DFT results

crystal  symmetry  functional  p-type Fermi surface complexity factor Nv*K* from G0W0  G0W0 hole effective mass along the lightest direction [m₀]  G0W0 hole effective mass along the heaviest direction [m₀]  assured p-type complexity factor calculated with G0W0  assured hole DOS mass mdh from single-shot GW [m₀]
RbInTe2  I4/mcm  G₀W₀@r2SCAN  0.8  0.76  1.14  0.8  0.73